Measurements on FeNaO2 (phase not stated) find a density of 4.05 g/cm³. With r²SCAN+U, we obtain for tetragonal FeNaO2 [No. 92] a crystal density of 3.31 g/cm³ and a formation energy ΔEcp relative to the most competing phases of 10 meV/atom.